First-principles data

Compound  Symmetry  Method  Magnetic moment [μB per formula unit]
Ce3Cu3Sb4  I-43d  r2SCAN meta-GGA  0.00